Computed values

Within r²SCAN, tetragonal CuGa2NiPt4 [P4/mmm] is found to have a cell volume V of 111.0 Å³, a number of formula units Z of 1 and a volume per atom of 13.88 Å³.